DFT results

HISS predicts that RbCdClBr2 [P21/m] (+0.75% biaxial strain in the (001) plane) has a calculated smallest direct gap of 4.877 eV.
HSE gives ordered Mg0.75Hg0.25O [P-6m2, #187] a calculated smallest direct gap of 1.117 eV.
GGA-PBEsol gives PbNb2O6 [C2/m, #12] a calculated smallest direct gap of 2.718 eV.
B1WC gives Ba2TcH7 [Cm, #8] (strained +4.5% in shear between [001] and [010]) a calculated smallest direct gap of 2.881 eV, an energy relative to the unstrained cell of 0.780 meV/atom and a shear stress of 0.392 GPa.